First-principles data

## InMgBiBr₆ (space group P3̄1c)
r²SCAN+rVV10 results
Br 4p orbital occupancy per atom: 5.5
centroid of the occupied Br 4p PDOS (E_VBM = 0): -2.54 eV

## Mg₂TeSe (space group I4̄2d)
r²SCAN and r²SCAN+rVV10 results
largest linear electro-optic coefficient: 0.68 pm/V
maximum n³r: 6.86 pm/V
maximum electro-optic figure of merit n³r/ε (ε along the field): 0.97 pm/V

## Y₃C₅ (space group P4/mmm)
r2SCAN results
real part of the relative permittivity at 633 nm: 0.08
imaginary part of the dielectric constant at a wavelength of 633 nm: 8.6

## ZrCu₂MgTe₄ (space group I4̄2m)
PET-OMat-S (machine-learned potential) results
frequency of the lowest Γ-point optical mode (negative values denote imaginary frequencies): 40.67 cm-1

## Cu₅Ge (space group R32), (0001) biaxial strain, ε = +2.4%
r2SCAN results
remark: without LO-TO splitting
top zone-centre optical mode: 245 cm-1

## GaMg₂AgTe₄ (space group I4̄2m), Ni substituting for Mg (Ni_Mg)
HSE06 results
(-1/0) charge transition level above the VBM: 1.22 eV
(-1/0) charge transition level below the CBM: 0.95 eV

## CuTmAsO (space group P4/nmm)
r2SCAN results
smallest eigenvalue of the plasma frequency tensor: 2.03 eV
intermediate-to-maximum principal plasma frequency ratio: 1
solar absorptance of a flat surface: 56 %
−ε1/ε2 at 555 nm: 0.00
R(555 nm): 15 %

## C₂₄H₂₄Cl₆Cu₂N₄O₈ (001) surface (space group P1̄), terminated by H (out of CuO₂H₃) over C, N, H (out of CH), C (out of CCl), N, CH, C, C, C (out of CCl) and H, from the bulk band edges
HSE06 results
surface electron affinity: 3.1 eV

## SrAuIn4 (space group Cmcm)
r2SCAN results
shear modulus of elasticity: 23.7 GPa
E: 61.7 GPa
lateral contraction ratio ν: 0.30
mass density: 8.03 g/cm^3
incompressibility K: 51.9 GPa
universal anisotropy index A^U: 0.69

## GeIn₄STe₆ (space group P3̄m1), keeping the GeAs₄STe₆ lattice
LDA results
average DOS within approximately ±0.4 eV of the Fermi level: 0.371 states/eV per atom

## AlPd₆Fe₃ (space group P2₁/m)
r2SCAN results
Fe 3d orbital occupancy per atom: 6.5
EF-referenced center of mass of the occupied Fe 3d partial DOS: -3.52 eV
Pd 4d orbital occupancy per atom: 9.3
EF-referenced center of mass of the occupied Pd 4d partial DOS: -3.34 eV
Al 3p orbital occupancy per atom: 2.1
EF-referenced center of mass of the occupied Al 3p partial DOS: -3.99 eV

## VTiTe₄ (space group C2/m)
r²SCAN+rVV10 results
largest spin magnetic moment in an atom-centered sphere: 1.68 Bohr magnetons

## SnCuLiO₄ (space group C2/m), neutral O vacancy (V_O), oxygen-rich environment
r2SCAN results
ΔEf: 1.7 eV

## BeCs₄Sb₂ (space group R3̄m)
HSE06 results
calculated band gap: 1.7 eV

## AgCaSbTe₃ (space group P2₁/m)
r²SCAN+rVV10 shifted to the HSE06 gap results
n (E ∥ b, λ = 589 nm): 4.67
n (λ = 589 nm, E at 26° to a): 4.55
refractive index (589 nm, 14° from c): 5.59

## TiGe₃O₈ (space group Pmmm)
optB86b-vdW results
calculated widest DOS gap near the Fermi level EF: 1.329 eV
calculated energy gap between occupied and unoccupied states: 1.329 eV

## Zn₅Pd₆Fe (100) surface (space group C2/m), 13.0 Å slab
optB88-vdW results
magnetic moment per atom: 0.3 μ_B/atom

## PtY₆Sb₂ (space group P6̄2m)
r²SCAN+rVV10 results
ρλ along the worst axis: 74.0 ×10⁻¹⁶ Ω m²
current spin polarization: 63 %

## Sr₅Se₄Te (space group Immm)
PBEsol results
frequency of the lowest Γ-point optical mode (negative values denote imaginary frequencies): 54.67 cm-1
mean clamped-ion dielectric constant: 5.585
directionally averaged long-wavelength refractive index: 2.363

## Ag₂PdBa₂ (space group C2/m)
r2SCAN results
plasma frequency: 2.93 eV
rms band velocity at the Fermi level: 4.53 ×10⁵ m/s
figure of merit ρ0λ: 27.8 ×10⁻¹⁶ Ω m²
lowest free-carrier plasma energy: 2.48 eV
ħω_p (max): 3.60 eV
ρ0λ along the best axis: 18.8 ×10⁻¹⁶ Ω m²

## TlYSe₂O₈ (space group C2/m)
r2SCAN results
calculated Eg^dir (with SOC): 4.73 eV

## Rb3K2LiBi2 (space group R-3m)
PET-OMat-S+D3(BJ) (machine-learned potential) results
modulus of rigidity (Hill average): 6.26 GPa
isotropic Young's modulus in the Voigt–Reuss–Hill (VRH) scheme: 16.11 GPa
single-crystal elastic constant C11: 25.93 GPa
single-crystal elastic constant C12: 8.72 GPa
single-crystal elastic constant C13: 3.28 GPa
single-crystal elastic constant C33: 31.04 GPa

## C₇H₃N₂NaO₆ (space group P3₁21)
r²SCAN with spin–orbit coupling results
spin splitting of the valence band: 0.00 meV
magnitude of the conduction-band spin splitting: 0.00 meV

## YAgSiS4 (space group P21/m)
r2SCAN results
remark: has imaginary modes; without LO-TO splitting
top zone-centre optical mode: 581 cm-1